DFT results

We ran PET-OMat-S (machine-learned potential) on Ga4PAs2Sb (#38) and found that its unit cell volume is 393.5 Å³ and its number of formula units Z is 2.